Computed values

We ran r2SCAN+U on Sr2Fe4Cr2O11 [C2] and found that its cell volume V (Z = 4) is 1013 Å³.

When CoPtSe4 [P2/m] is calculated with optPBE-vdW, the cell volume V is 120.8 Å³, the number of formula units Z is 1 and the volume per atom is 20.13 Å³.

When NbSe2S2 [P-1] is calculated with r2SCAN+rVV10, the cell volume V (10 atoms) is 233.0 Å³.

We ran PBEsol on In3P2As [P3m1] and found that its cell volume V (Z = 1) is 157.5 Å³.

When hafnium titanate [Pnc2] is calculated with r2SCAN, the cell volume V is 135.2 Å³ and the number of atoms in the cell is 12.

When Sr3Ca3Ti2Ge4O18 [P1] is calculated with r2SCAN, the cell volume V is 661.2 Å³ and the number of formula units Z is 2.

We ran PET-OMat-S (machine-learned potential) on Ga5NAs3Sb [R3m] and found that its cell volume V (hexagonal axes) is 674.9 Å³ and its number of formula units Z is 3.

When AlIn2GaO6 [R3] is calculated with PBE, the cell volume V (hexagonal axes) is 336.4 Å³ and the number of atoms in the cell is 30.

When K2MoCl3Br3 [R3m] is calculated with PBE, the cell volume V (hexagonal axes) is 825.1 Å³, the number of atoms in the cell is 27 and the volume per atom is 30.56 Å³.

We ran PBEsol on lithium zinc thiophosphate [I-4] and found that its cell volume V (14 atoms) is 291.2 Å³.

We ran r2SCAN on SnF3 [C2/c] and found that its cell volume V (32 atoms) is 503.7 Å³ and its volume per atom is 15.74 Å³.

We ran LDA on tetragonal bismuth oxychloride and found that its cell volume V (6 atoms) is 106.1 Å³ and its volume per atom is 17.68 Å³.

We ran r2SCAN on Ba2Ni3Al9 [C2/c] and found that its cell volume V (56 atoms) is 1004 Å³.

When BaGa4O7 [C2/c] is calculated with r2SCAN, the cell volume V (Z = 4) is 720.0 Å³.

We ran vdW-DF-cx on BiSiTe3 [P-31m] and found that its cell volume V (Z = 2) is 325.5 Å³ and its volume per atom is 32.55 Å³.

We ran r2SCAN on barium aluminum niobate [R-3m] and found that its cell volume V (hexagonal axes, Z = 6) is 806.4 Å³ and its volume per atom is 13.44 Å³.